Computed values

| formula | symmetry | theory | remark | spin polarization ratio at the Fermi energy (absolute value) [%] |
|---|---|---|---|---|
| YCl | R-3m | rev-vdW-DF2 | the magnetic order is undecided | 77 |